DFT results

compound, symmetry, theory, result
monoclinic Ca2PaNpO8, "P2/m, no. 10", DFT (r2SCAN), electron density of states mass 9.3 m_e; effective density of conduction states at 300 K 7.1e+20 per cm³; distance to the next conduction band 0.44 eV; hole mass 2.5 m_e; hole density of states mass 3.2 m_e; effective density of valence states at 300 K 1.4e+20 per cm³
monoclinic Cu2PuBr6, "P2_1/c, no. 14", r2SCAN+rVV10, electron density of states mass 5.5 m_e; effective density of conduction states at 300 K 3.3e+20 per cm³; distance to the next conduction band of its spin 0.00 eV; distance to the conduction bottom of the other spin 1.54 eV; hole mass 11 m_e; hole density of states mass 8.1 m_e
monoclinic Y2O3, "C2/m, no. 12", DFT (r2SCAN), electron density of states mass 1.3 m_e; effective density of conduction states at 300 K 3.6e+19 per cm³; distance to the next conduction band 0.63 eV; hole mass 3.2 m_e; hole density of states mass 3.8 m_e; effective density of valence states at 300 K 1.9e+20 per cm³
monoclinic RaGaH5, "P2_1, no. 4", DFT (r2SCAN), electron density of states mass 2.4 m_e; effective density of conduction states at 300 K 9.6e+19 per cm³; distance to the next conduction band 0.00 eV; hole mass 1.8 m_e; hole density of states mass 2.0 m_e; effective density of valence states at 300 K 6.9e+19 per cm³
orthorhombic Gd3InS6, "Pnnm, no. 58", DFT (r2SCAN), electron density of states mass 0.82 m_e; effective density of conduction states at 300 K 1.9e+19 per cm³; distance to the next conduction band of its spin 0.00 eV; hole mass 1.7 m_e; hole density of states mass 2.7 m_e; effective density of valence states at 300 K 1.1e+20 per cm³
cubic Rb2NaZrCl6, "Fm-3m, no. 225", r2SCAN+rVV10, electron density of states mass 2.4 m_e; effective density of conduction states at 300 K 9.1e+19 per cm³; distance to the next conduction band of its spin 0.00 eV; distance to the conduction bottom of the other spin 0.39 eV; hole mass 6.9 m_e; hole density of states mass 8.4 m_e
Li2AlO(BO3), P21/c, DFT (r2SCAN), electron density of states mass 0.57 m_e; effective density of conduction states at 300 K 1.1e+19 per cm³; distance to the next conduction band 1.34 eV; hole mass 7.8 m_e; hole density of states mass 17 m_e; effective density of valence states at 300 K 1.7e+21 per cm³
SrCa3O4, Pm-3m, DFT (r2SCAN), electron density of states mass 1.3 m_e; effective density of conduction states at 300 K 3.8e+19 per cm³; distance to the next conduction band 0.00 eV; hole mass 1.3 m_e; hole density of states mass 4.5 m_e; effective density of valence states at 300 K 2.4e+20 per cm³
orthorhombic MgBeTe2, "Pmn2_1, no. 31", r2SCAN+rVV10, electron density of states mass 0.40 m_e; effective density of conduction states at 300 K 6.5e+18 per cm³; distance to the next conduction band 0.72 eV; hole mass 0.58 m_e; hole density of states mass 1.1 m_e; effective density of valence states at 300 K 2.9e+19 per cm³
tetragonal LiCuNiF6, "P4_2nm, no. 102", r2SCAN+U, electron density of states mass 2.5 m_e; effective density of conduction states at 300 K 1e+20 per cm³; distance to the next conduction band of its spin 0.00 eV; distance to the conduction bottom of the other spin 4.02 eV; hole mass 22 m_e; hole density of states mass 26 m_e
monoclinic RbTl3Np2Se6, "C2/m, no. 12", r2SCAN+rVV10, electron density of states mass 14 m_e; effective density of conduction states at 300 K 1.3e+21 per cm³; distance to the next conduction band of its spin 0.00 eV; hole mass 1.3 m_e; hole density of states mass 1.1 m_e; effective density of valence states at 300 K 3e+19 per cm³
NaV4O10, P-1, r2SCAN+U, electron density of states mass 16 m_e; effective density of conduction states at 300 K 1.7e+21 per cm³; distance to the next conduction band of its spin 0.00 eV; hole mass 25 m_e; hole density of states mass 10 m_e; effective density of valence states at 300 K 8.4e+20 per cm³
Na3LiTh2S6, C2/m, DFT (r2SCAN), electron density of states mass 1.5 m_e; effective density of conduction states at 300 K 4.8e+19 per cm³; distance to the next conduction band 0.24 eV; hole mass 3.5 m_e; hole density of states mass 11 m_e; effective density of valence states at 300 K 9.5e+20 per cm³
orthorhombic K2RuONCl5, "Pnma, no. 62", DFT (r2SCAN), electron density of states mass 11 m_e; effective density of conduction states at 300 K 9.1e+20 per cm³; distance to the next conduction band 0.00 eV; hole mass 13 m_e; hole density of states mass 11 m_e; effective density of valence states at 300 K 9.7e+20 per cm³
cubic Fr2LiLaBr6, "Fm-3m, no. 225", r2SCAN+rVV10, electron density of states mass 26 m_e; effective density of conduction states at 300 K 3.3e+21 per cm³; distance to the next conduction band 0.06 eV; hole mass 1.8 m_e; hole density of states mass 7.2 m_e; effective density of valence states at 300 K 4.9e+20 per cm³
CuIn5S8, P-42m, DFT (r2SCAN), electron density of states mass 0.19 m_e; effective density of conduction states at 300 K 2.1e+18 per cm³; distance to the next conduction band 1.44 eV; hole mass 2.7 m_e; hole density of states mass 10 m_e; effective density of valence states at 300 K 8.5e+20 per cm³
C14H11ClN2OS, P-1, r2SCAN+rVV10, electron density of states mass 9.2 m_e; effective density of conduction states at 300 K 7e+20 per cm³; distance to the next conduction band 0.02 eV; hole mass 9.2 m_e; hole density of states mass 6.7 m_e; effective density of valence states at 300 K 4.4e+20 per cm³
rhombohedral Li3CaReN3, "R-3, no. 148", DFT (r2SCAN), electron density of states mass 3.2 m_e; effective density of conduction states at 300 K 1.4e+20 per cm³; distance to the next conduction band 0.10 eV; hole mass 1.5 m_e; hole density of states mass 4.1 m_e; effective density of valence states at 300 K 2.1e+20 per cm³
monoclinic FrKTe5, "Cm, no. 8", r2SCAN+rVV10, electron density of states mass 1.4 m_e; effective density of conduction states at 300 K 4.3e+19 per cm³; distance to the next conduction band 0.51 eV; hole mass 0.40 m_e; hole density of states mass 0.45 m_e; effective density of valence states at 300 K 7.6e+18 per cm³
SiO2, Imma, DFT (r2SCAN), electron density of states mass 0.68 m_e; effective density of conduction states at 300 K 1.4e+19 per cm³; distance to the next conduction band 0.59 eV; hole mass 3.0 m_e; hole density of states mass 4.6 m_e; effective density of valence states at 300 K 2.5e+20 per cm³
rhombohedral GdSc(BO3)2, "R-3, no. 148", DFT (r2SCAN), electron density of states mass 38 m_e; effective density of conduction states at 300 K 5.9e+21 per cm³; distance to the next conduction band of its spin 0.00 eV; distance to the conduction bottom of the other spin 0.42 eV; hole mass 1.7 m_e; hole density of states mass 2.3 m_e
triclinic C24H18N6, "P-1, no. 2", r2SCAN+rVV10, electron density of states mass 2.1 m_e; effective density of conduction states at 300 K 7.5e+19 per cm³; distance to the next conduction band 2.57 eV; hole mass 2.1 m_e; hole density of states mass 3.4 m_e; effective density of valence states at 300 K 1.6e+20 per cm³
monoclinic C12H20N2OSi, "P2_1, no. 4", r2SCAN+rVV10, electron density of states mass 15 m_e; effective density of conduction states at 300 K 1.5e+21 per cm³; distance to the next conduction band 0.00 eV; hole mass 6.0 m_e; hole density of states mass 8.7 m_e; effective density of valence states at 300 K 6.5e+20 per cm³
Ag3VSeS3, R3m, r2SCAN+rVV10, electron density of states mass 13 m_e; effective density of conduction states at 300 K 1.1e+21 per cm³; distance to the next conduction band 0.00 eV; hole mass 0.83 m_e; hole density of states mass 1.6 m_e; effective density of valence states at 300 K 5e+19 per cm³
Rb3NaSe2, Ibam, r2SCAN+rVV10, electron density of states mass 0.29 m_e; effective density of conduction states at 300 K 3.9e+18 per cm³; distance to the next conduction band 1.53 eV; hole mass 4.9 m_e; hole density of states mass 6.4 m_e; effective density of valence states at 300 K 4e+20 per cm³
BaCrSbO6, P312, r2SCAN+U, electron density of states mass 16 m_e; effective density of conduction states at 300 K 1.6e+21 per cm³; distance to the next conduction band of its spin 0.00 eV; hole mass 6.5 m_e; hole density of states mass 5.1 m_e; effective density of valence states at 300 K 2.9e+20 per cm³
Sr3Ca3SnS8, R-3m, r2SCAN+rVV10, electron density of states mass 0.37 m_e; effective density of conduction states at 300 K 5.7e+18 per cm³; distance to the next conduction band 1.76 eV; hole mass 1.2 m_e; hole density of states mass 2.0 m_e; effective density of valence states at 300 K 7.1e+19 per cm³
SnBr4·5H2O, C2/c, r2SCAN+rVV10, electron density of states mass 0.75 m_e; effective density of conduction states at 300 K 1.6e+19 per cm³; distance to the next conduction band 0.52 eV; hole mass 9.1 m_e; hole density of states mass 9.1 m_e; effective density of valence states at 300 K 6.8e+20 per cm³
orthorhombic Ra2ZnSb2, "Ibam, no. 72", r2SCAN+rVV10, electron density of states mass 1.1 m_e; effective density of conduction states at 300 K 2.7e+19 per cm³; distance to the next conduction band 0.16 eV; hole mass 0.59 m_e; hole density of states mass 2.5 m_e; effective density of valence states at 300 K 1e+20 per cm³
NaAuNpSe3, Cmcm, r2SCAN+rVV10, electron density of states mass 6.2 m_e; effective density of conduction states at 300 K 3.8e+20 per cm³; distance to the next conduction band of its spin 0.00 eV; distance to the conduction bottom of the other spin 0.83 eV; hole mass 0.95 m_e; hole density of states mass 1.5 m_e
tetragonal Fe2AlO4, "I-4m2, no. 119", r2SCAN+U, electron density of states mass 6.0 m_e; effective density of conduction states at 300 K 3.7e+20 per cm³; distance to the next conduction band of its spin 0.12 eV; hole mass 2.5 m_e; hole density of states mass 6.8 m_e; effective density of valence states at 300 K 4.5e+20 per cm³
trigonal TlSrScBr6, "P-31c, no. 163", r2SCAN+rVV10, electron density of states mass 4.6 m_e; effective density of conduction states at 300 K 2.4e+20 per cm³; distance to the next conduction band 0.02 eV; hole mass 0.74 m_e; hole density of states mass 0.71 m_e; effective density of valence states at 300 K 1.5e+19 per cm³